When Ba-I is calculated with DFT-r2SCAN, the theoretical density is 3.50 g/cm^3, the energy relative to the most stable decomposition products is 0 meV per atom and the cohesive energy of the solid is 2.03 eV atom⁻¹. Experimentally, it has a density of 3.65 g/cm³ (293 K) and a cohesive energy of 179.5 kJ/mol.